SG4 predicts that Al1 As1 P1 Tl1 [R3m] has a volume of 24.7 Å³/atom.
r2SCAN meta-GGA gives K2ZnGeSe4 [I-42m] a volume of 26.4 Å³/atom.
PET-MAD-S 1.6 (machine-learned potential) predicts that Pb2MgSnSe2S2 [Pm] has a volume of 25.5 Å³/atom.
HSE06 hybrid DFT gives Ge3 Se8 Sr2 [C2/m] a volume of 26.9 Å³/atom.